Calculated properties

Cd2MnPuO6 (space group R-3) was studied in r2SCAN+U, where its cell volume V (hexagonal axes, 30 atoms) equals 376.5 Å³ and its volume per atom equals 12.55 Å³. CuAg3O2 (space group Ibam, no. 72) was studied in DFT (PBE), where its cell volume V equals 362.4 Å³, its number of atoms in the cell equals 24 and its volume per atom equals 15.10 Å³. Within r2SCAN meta-GGA, AlTaO4 (space group C2/m, no. 12) is found to have a cell volume V (24 atoms) of 282.6 Å³ and a volume per atom of 11.78 Å³. YAl2N3 (space group Pmmm, no. 47) was studied in PET-OMat-S (machine-learned potential), where its cell volume V equals 130.5 Å³, its number of formula units Z equals 2 and its volume per atom equals 10.88 Å³.